Simulation summary

| Compound | Space group | Theory | High-frequency dielectric constant (HSE06) |
|---|---|---|---|
| CdTi2O5 | #63 | HSE06, on the structure from r2SCAN+rVV10 | 4.64 |